First-principles data

Calculations on BaNiO3-type BaZrSe<sub>3</sub> with r²SCAN+rVV10 yield a formation energy relative to the convex hull of 76 meV per atom, an E<sub>coh</sub> of 5.15 eV per atom, a D(E<sub>F</sub>) of 0.04 per eV per atom, an unrenormalized Sommerfeld coefficient γ<sub>0</sub> of 0.50 mJ/(mol K²) and a crystal density of 5.45 g cm⁻³.
Calculations on NaMgHg<sub>2</sub>F<sub>8</sub> [C2/m, #12] with r2SCAN meta-GGA yield a formation energy relative to the convex hull of 65 meV per atom, an E<sub>coh</sub> of 3.15 eV per atom, a D(E<sub>F</sub>) of 0.30 per eV per atom, an unrenormalized Sommerfeld coefficient γ<sub>0</sub> of 8.4 mJ/(mol K²), a crystal density of 5.80 g cm⁻³ and a formation energy per atom including spin-orbit coupling of -2.250 eV per atom.
Calculations on La6Ir3Ge [P21/m] with r2SCAN meta-GGA yield a formation energy relative to the convex hull of 14 meV per atom, an E<sub>coh</sub> of 5.67 eV per atom, a D(E<sub>F</sub>) of 0.62 per eV per atom, an unrenormalized Sommerfeld coefficient γ<sub>0</sub> of 14.6 mJ/(mol K²), a crystal density of 8.33 g cm⁻³ and a formation energy per atom including spin-orbit coupling of -0.756 eV per atom.
With PBEsol+DMFT, we obtain for PdSe2 [P63/mmc] an electronic specific heat coefficient of 3.753 mJ/(mol K²).
Calculations on FeNiIr2 [P4/mmm] with r2SCAN meta-GGA yield a formation energy relative to the convex hull of 18 meV per atom, an E<sub>coh</sub> of 5.99 eV per atom, a D(E<sub>F</sub>) of 0.72 per eV per atom, an unrenormalized Sommerfeld coefficient γ<sub>0</sub> of 6.76 mJ/(mol K²), a crystal density of 16.15 g cm⁻³ and a formation energy per atom including spin-orbit coupling of -0.107 eV per atom.
With r2SCAN meta-GGA, we obtain for HfZr<sub>2</sub>Ni<sub>3</sub>PdAs<sub>4</sub> [Pm, #6] a formation energy relative to the convex hull of 38 meV per atom, an E<sub>coh</sub> of 5.14 eV per atom, a D(E<sub>F</sub>) of 0.14 per eV per atom, an unrenormalized Sommerfeld coefficient γ<sub>0</sub> of 3.5 mJ/(mol K²), a crystal density of 8.54 g cm⁻³ and a formation energy per atom including spin-orbit coupling of -0.844 eV per atom.
With r²SCAN+rVV10, we obtain for Sn3Se4 [R-3m] a C<sub>v</sub>(50 K) of 85.4 J/(mol K), a C<sub>v</sub>(100 K) of 140.7 J/(mol K), a C<sub>v</sub>(200 K) of 164.5 J/(mol K), a C<sub>v</sub>(298 K) of 170.1 J/(mol K), a C<sub>v</sub>(600 K) of 173.6 J/(mol K) and a C<sub>v</sub>(1000 K) of 174.3 J/(mol K).
Calculations on HfTe [P4/nmm, #129] with r²SCAN+rVV10, harmonic, at constant volume yield a C<sub>v</sub> (r2SCAN, harmonic, T = 298 K) of 48.4 J/(mol K).
Calculations on Hf3TiN4 [I4/mmm] with PBEsol+DMFT yield an electronic specific heat coefficient of 7.456 mJ/(mol K²).
With r²SCAN+rVV10, we obtain for triclinic Br<sub>6</sub>HgIn<sub>2</sub>Th [No. 1] a formation energy relative to the convex hull of 49 meV per atom, an E<sub>coh</sub> of 3.37 eV per atom, a D(E<sub>F</sub>) of 0.02 per eV per atom, an unrenormalized Sommerfeld coefficient γ<sub>0</sub> of 0.6 mJ/(mol K²), a crystal density of 5.70 g cm⁻³ and a formation energy per atom including spin-orbit coupling of -1.233 eV per atom.
With PBEsol+DMFT, we obtain for NiNbP<sub>2</sub> [P6<sub>3</sub>/mmc, #194] an electronic specific heat coefficient of 4.184 mJ/(mol K²).
Calculations on PtSi<sub>2</sub> [Cmce, #64] with r2SCAN meta-GGA yield a formation energy relative to the convex hull of 130 meV per atom, an E<sub>coh</sub> of 5.33 eV per atom, a D(E<sub>F</sub>) of 0.23 per eV per atom, an unrenormalized Sommerfeld coefficient γ<sub>0</sub> of 1.62 mJ/(mol K²), a crystal density of 8.99 g cm⁻³ and a formation energy per atom including spin-orbit coupling of -0.324 eV per atom.
With r²SCAN+U, we obtain for Sr<sub>3</sub>CaMnO<sub>6</sub> [R-3c, #167] a vibrational entropy at 50 K of 12 J/(mol K), a vibrational entropy at 100 K of 55 J/(mol K), a vibrational entropy at 200 K of 152 J/(mol K), a vibrational entropy at 298 K of 234 J/(mol K), a vibrational entropy at 600 K of 406 J/(mol K) and a vibrational entropy at 1000 K of 541 J/(mol K).
Calculations on a (0001) slab of Rh<sub>4</sub>NiSi<sub>2</sub> [R-3m, #166] (13.1 Å slab) with PBEsol+DMFT yield an electronic specific heat coefficient of 28.938 mJ/(mol K²).
With r2SCAN meta-GGA, we obtain for V6Ru5Ir [P2/m] a formation energy relative to the convex hull of 27 meV per atom, an E<sub>coh</sub> of 5.91 eV per atom, a D(E<sub>F</sub>) of 0.45 per eV per atom, an unrenormalized Sommerfeld coefficient γ<sub>0</sub> of 12.6 mJ/(mol K²), a crystal density of 10.3 g cm⁻³ and a formation energy per atom including spin-orbit coupling of -0.355 eV per atom.
Calculations on Zn<sub>2</sub>MnO<sub>3</sub> [Cc, #9] with r²SCAN+U yield a C<sub>v</sub>(50 K) of 25.2 J/(mol K), a C<sub>v</sub>(100 K) of 55.2 J/(mol K), a C<sub>v</sub>(200 K) of 98.4 J/(mol K), a C<sub>v</sub>(298 K) of 120.6 J/(mol K), a C<sub>v</sub>(600 K) of 141.0 J/(mol K) and a C<sub>v</sub>(1000 K) of 146.4 J/(mol K).
With r2SCAN meta-GGA, we obtain for Ir5AuZn6 [Immm] a formation energy relative to the convex hull of 37 meV per atom, an E<sub>coh</sub> of 4.19 eV per atom, a D(E<sub>F</sub>) of 0.34 per eV per atom, an unrenormalized Sommerfeld coefficient γ<sub>0</sub> of 9.7 mJ/(mol K²), a crystal density of 15.57 g cm⁻³ and a formation energy per atom including spin-orbit coupling of -0.190 eV per atom.
Calculations on LaNiSiN [P4/nmm, #129] with PET-OMAD-S (machine-learned potential) yield a minimum optical phonon frequency ω<sub>min</sub> at the Γ point (imaginary modes negative) of 61.41 cm⁻¹, a directionally averaged linear coefficient of thermal expansion (CTE) at room temperature of 14.36 ppm/K, a Grüneisen parameter at room temperature of 2.293, a heat capacity at constant pressure (300 K) of 88.00 J/(mol K) and a S(298.15 K) of 109.88 J/(mol K).
Calculations on PdAu<sub>15</sub> [P-6m2, #187] with r2SCAN meta-GGA yield a vibrational entropy at 50 K of 166 J/(mol K), a vibrational entropy at 100 K of 378 J/(mol K), a vibrational entropy at 200 K of 634 J/(mol K), a vibrational entropy at 298 K of 789 J/(mol K), a vibrational entropy at 600 K of 1066 J/(mol K) and a vibrational entropy at 1000 K of 1269 J/(mol K).
With PBEsol+DMFT, we obtain for Ta<sub>3</sub>Mo<sub>2</sub> [I4/mmm, #139] an electronic specific heat coefficient of 11.220 mJ/(mol K²).
Calculations on Sr<sub>2</sub>Pt<sub>3</sub>Ge [R-3m, #166] with r2SCAN meta-GGA yield a formation energy relative to the convex hull of 97 meV per atom, an E<sub>coh</sub> of 4.96 eV per atom, a D(E<sub>F</sub>) of 0.50 per eV per atom, an unrenormalized Sommerfeld coefficient γ<sub>0</sub> of 7.08 mJ/(mol K²), a crystal density of 11.54 g cm⁻³ and a formation energy per atom including spin-orbit coupling of -0.841 eV per atom.
With r²SCAN+rVV10, we obtain for SrCa2As2 [P-3m1] a vibrational entropy at 50 K of 21.5 J/(mol K), a vibrational entropy at 100 K of 67.5 J/(mol K), a vibrational entropy at 200 K of 138.0 J/(mol K), a vibrational entropy at 298 K of 184.5 J/(mol K), a vibrational entropy at 600 K of 269.5 J/(mol K) and a vibrational entropy at 1000 K of 333.0 J/(mol K).
With r2SCAN meta-GGA, we obtain for melt-quenched amorphous W<sub>76</sub>Mo<sub>24</sub> (remark: a learned potential made the glass; some cells are partly ordered) a phonon entropy at room temperature of 4.44 k_B per atom and a zero-point energy per atom of 26.8 meV per atom.
With r2SCAN meta-GGA, we obtain for Pb<sub>2</sub>O(SO<sub>4</sub>) [C2/m, #12] a vibrational entropy at 50 K of 40.0 J/(mol K), a vibrational entropy at 100 K of 92.8 J/(mol K), a vibrational entropy at 200 K of 167.2 J/(mol K), a vibrational entropy at 298 K of 220.8 J/(mol K), a vibrational entropy at 600 K of 336.0 J/(mol K) and a vibrational entropy at 1000 K of 431.2 J/(mol K). In experiments on it, the standard entropy is 48.7 cal/(mol K) (298 K).